Computed values

| crystal | symmetry | system | theory | remark | result |
|---|---|---|---|---|---|
| MnZn2TeO6 | C2/c | at T = 300 K | r2SCAN+U | - | phononic part of the thermal conductivity 9.0 W/(m·K); isotopically pure lattice thermal conductivity 9.0 W/(m·K); lattice thermal conductivity at a grain size of 100 nm 4.5 W/(m·K); thermal diffusivity α (lattice only) 3.3 mm²/s; isochoric heat capacity Cv 2.68 MJ/(m³ K); heat-capacity-weighted anharmonic phonon linewidth as a percentage of frequency 1.9 |
| Ga2SiSe | I-42d | at T = 600 K | DFT-r2SCAN | - | phononic part of the thermal conductivity 5.2 W/(m·K); isotopically pure lattice thermal conductivity 5.3 W/(m·K); lattice thermal conductivity at a grain size of 100 nm 3.3 W/(m·K); thermal diffusivity α (lattice only) 3.0 mm²/s; isochoric heat capacity Cv 1.75 MJ/(m³ K); heat-capacity-weighted anharmonic phonon linewidth as a percentage of frequency 2.0 |
| CaSrBa2Te4 | P2/m | at T = 600 K | r2SCAN+rVV10 | - | κ_lat (a axis) 2.0 W/(m·K); κ_lat (b axis) 2.2 W/(m·K); lattice thermal conductivity along [001] 2.2 W/(m·K) |
| Rh5Ti3 | Pbam | at T = 600 K | DFT-r2SCAN | metallic, and in good metals electrons carry most of the heat; the lattice part leaves out scattering by electrons, so may be too high | phononic part of the thermal conductivity 2.3 W/(m·K); isotopically pure lattice thermal conductivity 2.3 W/(m·K); lattice thermal conductivity at a grain size of 100 nm 2.0 W/(m·K); thermal diffusivity α (lattice only) 0.80 mm²/s; isochoric heat capacity Cv 2.84 MJ/(m³ K); heat-capacity-weighted anharmonic phonon linewidth as a percentage of frequency 2.5 |
| Pt2CoO6 | P-31m | at T = 600 K | r2SCAN+U | metallic, and in good metals electrons carry most of the heat; the lattice part leaves out scattering by electrons, so may be too high | κ_lat (a axis) 12 W/(m·K); κ_lat (b axis) 12 W/(m·K); lattice thermal conductivity along [001] 4.5 W/(m·K) |
| BaSrPdF6 | Aea2 | at 300 K | DFT-r2SCAN | - | phononic part of the thermal conductivity 1.3 W/(m·K); isotopically pure lattice thermal conductivity 1.3 W/(m·K); lattice thermal conductivity at a grain size of 100 nm 1.1 W/(m·K); thermal diffusivity α (lattice only) 0.59 mm²/s; isochoric heat capacity Cv 2.19 MJ/(m³ K); heat-capacity-weighted anharmonic phonon linewidth as a percentage of frequency 5.4 |
| BaGeB2O6 | R-3 | at T = 300 K | DFT-r2SCAN | - | κ_lat (a axis) 8.0 W/(m·K); κ_lat (b axis) 8.0 W/(m·K); lattice thermal conductivity along [001] 3.2 W/(m·K) |
| Ba5B3O9F | Pnma | at T = 300 K | DFT-r2SCAN | - | phononic part of the thermal conductivity 0.90 W/(m·K); isotopically pure lattice thermal conductivity 0.93 W/(m·K); lattice thermal conductivity at a grain size of 100 nm 0.81 W/(m·K); thermal diffusivity α (lattice only) 0.48 mm²/s; isochoric heat capacity Cv 1.88 MJ/(m³ K); heat-capacity-weighted anharmonic phonon linewidth as a percentage of frequency 4.6 |
| double perovskite MoZnBa2O6 | - | at T = 600 K | DFT-r2SCAN | - | phononic part of the thermal conductivity 2.2 W/(m·K); isotopically pure lattice thermal conductivity 2.2 W/(m·K); lattice thermal conductivity at a grain size of 100 nm 2.0 W/(m·K); thermal diffusivity α (lattice only) 0.76 mm²/s; isochoric heat capacity Cv 2.94 MJ/(m³ K); heat-capacity-weighted anharmonic phonon linewidth as a percentage of frequency 6.6 |
| Li2BaBe4O6 | P4/ncc | at 300 K | DFT-r2SCAN | - | phononic part of the thermal conductivity 4.8 W/(m·K); isotopically pure lattice thermal conductivity 4.8 W/(m·K); lattice thermal conductivity at a grain size of 100 nm 3.7 W/(m·K); thermal diffusivity α (lattice only) 1.6 mm²/s; isochoric heat capacity Cv 2.94 MJ/(m³ K); heat-capacity-weighted anharmonic phonon linewidth as a percentage of frequency 2.1 |
| RhAuS2 | R-3m | at T = 300 K | DFT-r2SCAN | - | phononic part of the thermal conductivity 28 W/(m·K); isotopically pure lattice thermal conductivity 29 W/(m·K); lattice thermal conductivity at a grain size of 100 nm 13 W/(m·K); thermal diffusivity α (lattice only) 15 mm²/s; isochoric heat capacity Cv 1.91 MJ/(m³ K); heat-capacity-weighted anharmonic phonon linewidth as a percentage of frequency 0.61 |
| GdOBr (gadolinium oxybromide) | P4/nmm | at T = 600 K | r2SCAN+rVV10 | - | phononic part of the thermal conductivity 3.3 W/(m·K); isotopically pure lattice thermal conductivity 3.3 W/(m·K); lattice thermal conductivity at a grain size of 100 nm 2.8 W/(m·K); thermal diffusivity α (lattice only) 1.7 mm²/s; isochoric heat capacity Cv 1.96 MJ/(m³ K); heat-capacity-weighted anharmonic phonon linewidth as a percentage of frequency 3.2 |
| Ni5Mg3O8 | R-3m | at T = 300 K | r2SCAN+U | - | κ_lat (a axis) 22 W/(m·K); κ_lat (b axis) 22 W/(m·K); lattice thermal conductivity along [001] 22 W/(m·K) |
| Ge4SeS3 | P-1 | at T = 300 K | r2SCAN+rVV10 | - | phononic part of the thermal conductivity 4.1 W/(m·K); isotopically pure lattice thermal conductivity 4.2 W/(m·K); lattice thermal conductivity at a grain size of 100 nm 2.9 W/(m·K); thermal diffusivity α (lattice only) 2.3 mm²/s; isochoric heat capacity Cv 1.78 MJ/(m³ K); heat-capacity-weighted anharmonic phonon linewidth as a percentage of frequency 1.2 |
| Hf7TiO16 | P1 | at 600 K | DFT-r2SCAN | - | phononic part of the thermal conductivity 2.7 W/(m·K); isotopically pure lattice thermal conductivity 2.7 W/(m·K); lattice thermal conductivity at a grain size of 100 nm 2.4 W/(m·K); thermal diffusivity α (lattice only) 0.78 mm²/s; isochoric heat capacity Cv 3.48 MJ/(m³ K); heat-capacity-weighted anharmonic phonon linewidth as a percentage of frequency 5.2 |
| ZnPdGaO4 | C2/m | at 600 K | DFT-r2SCAN | - | κ_lat (a axis) 4.6 W/(m·K); κ_lat (b axis) 4.2 W/(m·K); lattice thermal conductivity along [001] 4.2 W/(m·K) |
| fergusonite yttrium niobate | - | at T = 600 K | DFT-r2SCAN | - | κ_lat (a axis) 3.0 W/(m·K); κ_lat (b axis) 2.3 W/(m·K); lattice thermal conductivity along [001] 3.0 W/(m·K) |
| Ca3As4 | Fdd2 | at T = 300 K | r2SCAN+rVV10 | - | phononic part of the thermal conductivity 2.1 W/(m·K); isotopically pure lattice thermal conductivity 2.1 W/(m·K); lattice thermal conductivity at a grain size of 100 nm 1.4 W/(m·K); thermal diffusivity α (lattice only) 1.3 mm²/s; isochoric heat capacity Cv 1.61 MJ/(m³ K); heat-capacity-weighted anharmonic phonon linewidth as a percentage of frequency 1.9 |
| Pt2NiZnO6 | Cmmm | at T = 300 K | r2SCAN+U | - | phononic part of the thermal conductivity 26 W/(m·K); isotopically pure lattice thermal conductivity 27 W/(m·K); lattice thermal conductivity at a grain size of 100 nm 12 W/(m·K); thermal diffusivity α (lattice only) 9.3 mm²/s; isochoric heat capacity Cv 2.81 MJ/(m³ K); heat-capacity-weighted anharmonic phonon linewidth as a percentage of frequency 1.1 |
| double perovskite Ba2NaIO6 | - | at T = 600 K | DFT-r2SCAN | - | phononic part of the thermal conductivity 1.8 W/(m·K); isotopically pure lattice thermal conductivity 1.8 W/(m·K); lattice thermal conductivity at a grain size of 100 nm 1.6 W/(m·K); thermal diffusivity α (lattice only) 0.66 mm²/s; isochoric heat capacity Cv 2.67 MJ/(m³ K); heat-capacity-weighted anharmonic phonon linewidth as a percentage of frequency 7.6 |
| Cu3BiSe4 | Pmn2_1 | at T = 300 K | DFT-r2SCAN | metallic, and in good metals electrons carry most of the heat; the lattice part leaves out scattering by electrons, so may be too high | phononic part of the thermal conductivity 1.3 W/(m·K); isotopically pure lattice thermal conductivity 1.3 W/(m·K); lattice thermal conductivity at a grain size of 100 nm 1.0 W/(m·K); thermal diffusivity α (lattice only) 0.74 mm²/s; isochoric heat capacity Cv 1.71 MJ/(m³ K); heat-capacity-weighted anharmonic phonon linewidth as a percentage of frequency 3.2 |
| TiCu2Rb2S4 | P4_2/mcm | at T = 300 K | DFT-r2SCAN | - | κ_lat (a axis) 2.2 W/(m·K); κ_lat (b axis) 2.2 W/(m·K); lattice thermal conductivity along [001] 1.4 W/(m·K) |
| ZnSr2SbN | P2_1/m | at T = 300 K | r2SCAN+rVV10 | - | κ_lat (a axis) 2.9 W/(m·K); κ_lat (b axis) 4.2 W/(m·K); lattice thermal conductivity along [001] 2.1 W/(m·K) |
| Pt2CsSe3 | R-3m | at T = 300 K | r2SCAN+rVV10 | - | phononic part of the thermal conductivity 2.5 W/(m·K); isotopically pure lattice thermal conductivity 2.6 W/(m·K); lattice thermal conductivity at a grain size of 100 nm 1.8 W/(m·K); thermal diffusivity α (lattice only) 1.8 mm²/s; isochoric heat capacity Cv 1.42 MJ/(m³ K); heat-capacity-weighted anharmonic phonon linewidth as a percentage of frequency 0.83 |